Simulation summary

Task: estimate the r2SCAN+rVV10 result for Ag3Cu2Rh4 [No. 71] (remark: doubtful: it includes the strain energy of another functional's geometry).
Answer: energy relative to the composition-weighted average of Rh4Cu5 and Rh4Ag5 in their I4/mmm forms 40.83 meV atom⁻¹